DFT results

According to r2SCAN+rVV10 with HSE06 band edges, Fe on Mg's site in Mg2Ga2SeS4 (P-3m1) (in the growth that favours it most) has a formation energy at the VBM for charge state +2 of 0.01 eV, a formation energy at the VBM for charge state +1 of -0.36 eV, a formation energy at the VBM for charge state 0 of 0.24 eV and a formation energy at the VBM for charge state -1 of 2.27 eV.
According to r2SCAN with HSE06 band edges, a Ca vacancy in cotunnite-type calcium difluoride (growth conditions giving the lowest defect formation energy) has a formation energy at the VBM for charge state -1 of 4.09 eV and a formation energy at the VBM for charge state -2 of 7.19 eV.
According to r2SCAN with HSE06 band edges, a native Ga interstitial in β-gallium sesquioxide (No. 12) (growth conditions giving the lowest defect formation energy) has a formation energy at the VBM for charge state +3 of -5.85 eV.
At the r2SCAN with HSE06 band edges level, a Ga vacancy in rhombohedral CdGaPS (No. 160) (growth conditions giving the lowest defect formation energy) shows a formation energy at the VBM for charge state -3 of 7.41 eV.
At the r2SCAN+rVV10 with HSE06 band edges level, a Co-on-In substitution in monoclinic BiInS₃ (No. 11) (growth conditions giving the lowest defect formation energy) shows a formation energy at the VBM for charge state +3 of 0.07 eV, a formation energy at the VBM for charge state +2 of 0.21 eV, a formation energy at the VBM for charge state +1 of 1.22 eV, a formation energy at the VBM for charge state 0 of 1.00 eV, a formation energy at the VBM for charge state -1 of 2.04 eV and a formation energy at the VBM for charge state -2 of 3.85 eV.
At the r2SCAN with HSE06 band edges level, an O vacancy in monoclinic calcium metavanadate (CaV₂O₆) (No. 12) (4i site, fractional coordinates 0.09, 0, 0.73, growth regime where this defect forms most readily) (remark: further charges may be stable) shows a formation energy at the VBM for charge state +1 of -0.85 eV and a formation energy at the VBM for charge state 0 of 3.08 eV.
According to r2SCAN+rVV10 with HSE06 band edges, a S vacancy in monoclinic SSe₃Si₂ (No. 8) (growth conditions giving the lowest defect formation energy) has a formation energy at the VBM for charge state 0 of 1.46 eV, a formation energy at the VBM for charge state -1 of 4.12 eV and a formation energy at the VBM for charge state -2 of 7.46 eV.
At the r2SCAN+rVV10 with HSE06 band edges level, a La-on-Hg substitution in tetragonal HgMgTe₂ (No. 122) (growth conditions giving the lowest defect formation energy) shows a formation energy at the VBM for charge state +1 of 0.66 eV and a formation energy at the VBM for charge state -1 of 3.62 eV.
At the r2SCAN with HSE06 band edges level, interstitial H in MgTiIrAl (F-43m) (in the growth that favours it most) shows a formation energy at the VBM for charge state +1 of 0.84 eV and a formation energy at the VBM for charge state 0 of 2.33 eV.
According to r2SCAN with HSE06 band edges, a native Zn interstitial in tetragonal BeSe₄Zn₃ (No. 121) (growth conditions giving the lowest defect formation energy) has a formation energy at the VBM for charge state +2 of -0.55 eV, a formation energy at the VBM for charge state +1 of 1.46 eV, a formation energy at the VBM for charge state 0 of 3.53 eV, a formation energy at the VBM for charge state -1 of 6.66 eV, a formation energy at the VBM for charge state -2 of 9.73 eV and a formation energy at the VBM for charge state -3 of 13.14 eV.
At the r2SCAN with HSE06 band edges level, a F-on-O substitution in rhombohedral MgO₆PtSr₃ (No. 167) (growth conditions giving the lowest defect formation energy) shows a formation energy at the VBM for charge state +1 of -0.17 eV, a formation energy at the VBM for charge state 0 of 2.02 eV and a formation energy at the VBM for charge state -1 of 4.60 eV.
At the r2SCAN with HSE06 band edges level, a F vacancy in rhombohedral F₆NiSr (No. 166) (growth conditions giving the lowest defect formation energy) shows a formation energy at the VBM for charge state 0 of 0.68 eV.
According to r2SCAN with HSE06 band edges, a N-on-O substitution in orthorhombic strontium tin oxide (SrSnO₃) (No. 74) (at (0.25, 0.04, 0.25), Wyckoff 8g, synthesis conditions most conducive to this defect) (remark: The perfect crystal gains by a distortion that a defect or a carrier set off in another calculation, so it is probably unstable at 0 K, and these numbers are for the undistorted form) has a formation energy at the VBM for charge state +1 of 1.60 eV, a formation energy at the VBM for charge state 0 of 2.98 eV and a formation energy at the VBM for charge state -1 of 5.31 eV.
At the r2SCAN with HSE06 band edges level, an O-on-Cl substitution in monoclinic CCl₂N₂Sr₂ (No. 12) (growth conditions giving the lowest defect formation energy) shows a formation energy at the VBM for charge state +1 of 2.66 eV, a formation energy at the VBM for charge state 0 of 3.07 eV and a formation energy at the VBM for charge state -1 of 4.33 eV.
At the r2SCAN with HSE06 band edges level, a Cl-on-O substitution in orthorhombic La₂O₅Zn₂ (No. 62) (Wyckoff 8d, x = 0.04, y = 0.64, z = 0.92, optimal growth conditions for forming this defect) shows a formation energy at the VBM for charge state +1 of -0.18 eV and a formation energy at the VBM for charge state -1 of 4.91 eV.
According to r2SCAN with HSE06 band edges, a La-on-Ca substitution in monoclinic Ca₂Ge₃O₈ (No. 12) (growth conditions giving the lowest defect formation energy) has a formation energy at the VBM for charge state +1 of -2.73 eV and a formation energy at the VBM for charge state -1 of 6.70 eV.
According to r2SCAN with HSE06 band edges, a F-on-Se substitution in monoclinic S₂SeZn₃ (No. 9) (growth conditions giving the lowest defect formation energy) has a formation energy at the VBM for charge state +1 of -0.37 eV and a formation energy at the VBM for charge state -1 of 4.12 eV.
At the r2SCAN with HSE06 band edges level, antisite F on the O sublattice in monoclinic FO₃SeY (No. 11) (Wyckoff position 2e (0.08, 0.25, 0.48), at the chemical potential limit most favorable to the defect) shows a formation energy at the VBM for charge state +1 of -0.84 eV, a formation energy at the VBM for charge state 0 of 1.40 eV and a formation energy at the VBM for charge state -1 of 4.65 eV.
According to r2SCAN with HSE06 band edges, antisite Hf on the Sr sublattice in Ruddlesden-Popper HfO₄Sr₂ (growth conditions giving the lowest defect formation energy) (remark: further charges may be stable; The perfect crystal gains by a distortion that a defect or a carrier set off in another calculation, so it is probably unstable at 0 K, and these numbers are for the undistorted form; From another starting structure this defect rearranged the whole cell, so a lower form exists, its energies are upper limits, and its levels may be wrong) has a formation energy at the VBM for charge state +2 of -5.99 eV and a formation energy at the VBM for charge state 0 of 2.66 eV.
At the r2SCAN with HSE06 band edges level, interstitial O in YBS3O12 (C2/c) (in the growth that favours it most) shows a formation energy at the VBM for charge state +2 of 2.12 eV, a formation energy at the VBM for charge state +1 of 2.31 eV, a formation energy at the VBM for charge state 0 of 3.89 eV, a formation energy at the VBM for charge state -1 of 7.37 eV and a formation energy at the VBM for charge state -2 of 11.34 eV.
At the r2SCAN with HSE06 band edges level, Al on Zn's site in CdZn7Se8 (F-43m) (site 24g at 0.0 0.25 0.25, in the growth that favours it most) (remark: further charges may be stable) shows a formation energy at the VBM for charge state +1 of -1.40 eV and a formation energy at the VBM for charge state 0 of 0.79 eV.
According to r2SCAN with HSE06 band edges, a Se vacancy in monoclinic Cu₂GeHgS₃Se (No. 8) (growth conditions giving the lowest defect formation energy) has a formation energy at the VBM for charge state 0 of 0.97 eV and a formation energy at the VBM for charge state -2 of 2.79 eV.
According to r2SCAN with HSE06 band edges, a Si-on-P substitution in hexagonal CaGa₂P₂ (No. 194) (growth conditions giving the lowest defect formation energy) has a formation energy at the VBM for charge state 0 of 0.42 eV and a formation energy at the VBM for charge state -1 of 0.43 eV.
At the r2SCAN with HSE06 band edges level, antisite Mg on the Ba sublattice in 1:2 ordered perovskite barium magnesium niobium oxide (defect at 2d (1/3, 2/3, 0.33), optimal synthesis conditions for its formation) (remark: further charges may be stable) shows a formation energy at the VBM for charge state 0 of 1.96 eV.